We ran r2SCAN+U shifted to the HSE06 gap on F9 Li2 Mo1 Tl3 in P-3m1, no. 164 and found that its refractive index in the long-wavelength limit is 1.81, its optical permittivity ε_opt is 3.29, its optical constant n at 589 nm is 1.86, its long-wavelength Δn is 0.035, its refractive-index anisotropy at 589 nm is 0.049 and its optical absorption edge at 1 μm⁻¹ (direct transitions only) is 2.78 eV.
We ran r2SCAN shifted to the HSE06 gap on B1 O6 Y3 in Cmc2_1, no. 36 and found that its refractive index in the long-wavelength limit is 1.88, its optical permittivity ε_opt is 3.54, its optical constant n at 589 nm is 1.91, its long-wavelength Δn is 0.028, its refractive-index anisotropy at 589 nm is 0.030 and its constringence is 53.
When C7H15B10CoS2 in P-1, no. 2 is calculated with r2SCAN+rVV10 shifted to the HSE06 gap, the refractive index in the long-wavelength limit is 1.91, the optical permittivity ε_opt is 3.66, the optical constant n at 589 nm is 2.01, the long-wavelength Δn is 0.156, the refractive-index anisotropy at 589 nm is 0.243 and the optical absorption edge at 1 μm⁻¹ (direct transitions only) is 2.68 eV.
When Cl6 In1 V1 Y1 in P-31c, no. 163 is calculated with r2SCAN+U+rVV10 shifted to the HSE06 gap, the refractive index in the long-wavelength limit is 1.84, the optical permittivity ε_opt is 3.38, the optical constant n at 589 nm is 1.89, the long-wavelength Δn is 0.003, the refractive-index anisotropy at 589 nm is 0.005 and the constringence is 23.